DFT results

At the HSE level, Si on In's site next to a vacancy of In in bixbyite In2O3 (Ia-3) (remark: shallow levels aren't counted) shows a lowest stable charge of -2 e.